In experiments on Ga2 Ge1 Na2 S6 (Fdd2), the band gap is 3.29 eV (orthorhombic).
Task: estimate the PBE result for orthorhombic Ga2 Ge1 Na2 S6 (Fdd2).
Answer: calculated least direct gap 2.58 eV

Q: What does HSE06 give for monoclinic Ag1 Au1 La2 O6 (C2/m)?
A: The calculated least direct gap is 2.17 eV.

Task: estimate the HSE06 result for CuAl5Te8 (C2).
Answer: calculated least direct gap 1.64 eV, calculated band gap with spin-orbit coupling 1.46 eV and calculated least direct gap with spin-orbit coupling 1.46 eV

Task: estimate the HSE06 result for monoclinic Ag2 Cl6 Mg1 (P2<sub>1</sub>/c).
Answer: calculated least direct gap 1.38 eV